First-principles data

| Compound | Symmetry | Theory | Result |
|---|---|---|---|
| BiLaCa | I4/mmm, No. 139 | r2SCAN+rVV10 | unscreened Drude plasma energy 2.23 eV; smallest eigenvalue of the unscreened plasma frequency tensor 0.96 eV; energy of the lowest plasmon mode 11.67 eV; percentage of solar radiation absorbed by an opaque slab 62 %; visible light transmittance of a 10 nm film 41 %; hyperbolic window width 0.13 eV |
| Sc2CoAl4Ge2 | I4/mmm | r2SCAN+SOC | density of states within about 0.2 eV of the Fermi energy 0.237 states/eV per atom |
| Al2YGe2 | P-3m1, No. 164 | r²SCAN | room-temperature resistivity 18.0 μΩ-cm |
| Na3LaO6 | P1, No. 1 | DD-RSH-CAM with spin-orbit coupling | calculated E_g 7.61 eV |